Simulation summary

| formula | space group | method | remark | result |
|---|---|---|---|---|
| rhombohedral CdPbS₂ | R3m | DFT-PBE | - | volume of the conventional unit cell (hexagonal axes) 369.5 Å³; number of atoms in the cell 12 |
| SrZrO3 | Imma | DFT-PBE | doubtful | volume of the conventional unit cell 282.5 Å³; number of atoms in the cell 20 |
| AlTe | Fm-3m | WC | - | unit-cell volume 199.2 Å³; number of formula units Z 4 |
| trigonal Sn₂GeS₃Se₃ | P3m1 | r2SCAN+D3(BJ) | - | unit cell volume (9 atoms) 212.5 Å³ |
| orthorhombic Sm₂Fe₃Zn₃Si₃ | Amm2 | DFT-PBE | - | cell volume 370.5 Å³; number of formula units Z 2; volume per atom 16.84 Å³ |
| high quartz (SiO₂) | - | SCAN | - | cell volume 122.4 Å³; number of atoms in the cell 9; volume per atom 13.60 Å³ |
| trigonal Hf₂Ta₂CN₃ | P3m1 | r2SCAN+SOC | - | unit cell volume (8 atoms) 89.70 Å³ |
| trigonal Re₃B₄ | P-3m1 | DFT-r2SCAN | - | unit cell volume (Z = 2) 138.2 Å³ |
| hexagonal VSn₂ | P6₂22 | SevenNet-l3i5 (machine-learned potential) | - | unit cell volume 186.1 Å³; number of atoms in the cell 9 |
| cubic MgZnAl₄O₈ | F-43m | CHGNet 0.3.0 (machine-learned potential) | - | cell volume 545.6 Å³; number of atoms in the cell 56; volume per atom 9.742 Å³ |
| rhombohedral TaNb₂W₄Mo | R-3m | GAM | - | volume of the conventional unit cell (hexagonal axes, Z = 3) 398.6 Å³; volume per atom 16.61 Å³ |
| orthorhombic Nb₄Mo₃Ru | Pmmm | DFT-r2SCAN | - | unit cell volume 131.7 Å³; number of atoms in the cell 8 |
| cubic PbNbO₃ | Pm-3m | r2SCAN+rVV10 | - | unit-cell volume 66.32 Å³; number of atoms in the cell 5 |
| trigonal Cs₃Na₃As₂ | P3m1 | DFT-PBEsol | - | cell volume V 302.2 Å³; number of formula units Z 1 |
| InGaSb2Se2Te4 | Pm | DFT (LDA) | - | unit-cell volume 274.5 Å³; number of formula units Z 1; volume per atom 27.45 Å³ |
| monoclinic La₄C₄S₃O | Cm | DFT-PBEsol | - | cell volume 500.7 Å³; number of atoms in the cell 24 |
| orthorhombic Sr₄TeSe₃ | Pmmm | DFT-r2SCAN | - | volume of the conventional unit cell 260.8 Å³; number of formula units Z 1 |
| monoclinic SnGeO₄ | P2₁/c | rigid-ion Morse (force field) | - | unit cell volume 127.4 Å³; number of formula units Z 2; volume per atom 10.62 Å³ |
| tetragonal SrMgZnSi₂ | P4₂/mmc | DFT-PBEsol | - | cell volume (10 atoms) 202.4 Å³ |
| monoclinic BiCd₄O(BO₃)₃ | Cm | r2SCAN+rVV10 | - | volume of the conventional unit cell (Z = 2) 434.9 Å³ |
| trigonal MgBr₂ | P-3m1 | PET-MAD (a learned potential that was trained on r2SCAN), at its own relaxed structure and not DFT's | - | volume of the conventional unit cell 84.27 Å³; number of atoms in the cell 3; volume per atom 28.09 Å³ |
| monoclinic Cs₃RbAg₂Bi₂ | Pm | PET-OMat-S+D3(BJ) (machine-learned potential) | - | unit cell volume (8 atoms) 336.0 Å³; volume per atom 42.00 Å³ |
| orthorhombic LaMoO₄ | Cmc2₁ | DFT-r2SCAN | - | unit cell volume (24 atoms) 319.0 Å³ |
| monoclinic InGaAl₂SbAs₃ | Cm | DFT-r2SCAN | - | unit cell volume 410.8 Å³; number of formula units Z 2 |
| Pu2Cu7 | Cmcm | DFT-r2SCAN | - | cell volume V 549.4 Å³; number of formula units Z 4; volume per atom 15.26 Å³ |
| monoclinic YInGaAlAs₄ | Pm | DFT (LDA) | - | unit cell volume (8 atoms) 206.6 Å³ |
| Cd3ZnO4 | P-6m2 | DFT-PBE | - | volume of the unit cell 121.3 Å³; number of formula units Z 1 |
| orthorhombic TbWC₂ | Pnma | DFT-r2SCAN | - | volume of the conventional unit cell 209.6 Å³; number of formula units Z 4 |
| monoclinic GeBiSbTe₄ | C2/m | DFT-r2SCAN | - | conventional cell volume 861.2 Å³; number of atoms in the cell 28 |
| trigonal GeSiCSn | P3m1 | SevenNet-l3i5 (machine-learned potential) | - | unit cell volume (4 atoms) 74.06 Å³; volume per atom 18.52 Å³ |
| cubic DyMg₇ | Im-3m | DFT-PBE | - | unit cell volume (Z = 2) 389.1 Å³ |
| tetragonal AgCuIn₄ | I422 | PET-MAD-S 1.6 (machine-learned potential) | - | volume of the unit cell (12 atoms) 251.8 Å³ |